BaAgP (P6₃/mmc) was studied in r²SCAN, where its magnetic moment equals 0.00 μB per atom. NaIn₃P₂Te₂ (P4̄m2) was studied in GAM, where its volume equals 32.8 Å³ per atom.